DFT results

Mn2Fe2Ge2N (C2/m) by PBEsol => cell volume V 152.8 Å³, number of formula units Z 2
chalcopyrite MgGeP2 by LDA => cell volume V (Z = 4) 350.5 Å³, volume per atom 21.91 Å³
CaZn5Te6 (P-31m) by AM05 => cell volume V 296.9 Å³, number of atoms in the cell 12, volume per atom 24.74 Å³
TiWCAs (P-6m2) by rVV10 => cell volume V 109.4 Å³, number of atoms in the cell 8
Ba2TaNbO6 (Fm-3m) by r²SCAN => cell volume V (40 atoms) 550.8 Å³
alpha-cristobalite SiO2 (P41212) by PBE => cell volume V (12 atoms) 183.4 Å³, volume per atom 15.29 Å³
C34H28N4 (C2/m) by MACE-MPA-0+D3(BJ) (machine-learned potential) => cell volume V (132 atoms) 1327 Å³, volume per atom 10.05 Å³
Li5SbS3I2 (Pnnm) by r²SCAN => cell volume V 1067 Å³, number of formula units Z 4